Computed values

Within AM05, Heusler Ni2HfAl (Fm-3m) is found to have a volume of 14 Å³ per atom.
Al2FeIr2NiV2 (#115) was studied in r²SCAN, where its computed band gap with spin-orbit coupling equals 0.00 eV.
Within r2SCAN+rVV10, SeSn2Te2 (#166) is found to have an interband ε2 (0.5 eV) of 46, an interband ε2 (0.75 eV) of 22, an interband ε2 (1 eV) of 14, an interband ε2 (1.25 eV) of 11, an interband ε2 (1.5 eV) of 12 and an interband ε2 (2 eV) of 17.
As2Pb3Te6 (#166) was studied in HSE06, where its computed least direct gap equals 0.58 eV, its computed band gap with spin-orbit coupling equals 0.16 eV and its computed least direct gap with spin-orbit coupling equals 0.16 eV.